Ag$_2$BiO$_3$ (space group Pnn2, orthorhombic) by DFT (r2SCAN) → unit cell volume 365.3 Å³, number of atoms in the cell 24
Sc$_2$LaSi$_6$ (space group P6/mmm, hexagonal) by DFT (r2SCAN) → conventional cell volume (9 atoms) 166.9 Å³
SbAs3O4F4 (space group P1) by DFT (LDA) → unit cell volume 176.2 Å³, number of atoms in the cell 12, volume per atom 14.68 Å³
B2 WMo (space group Pm-3m, cubic) by DFT-PBE → unit cell volume 31.96 Å³, number of formula units Z 1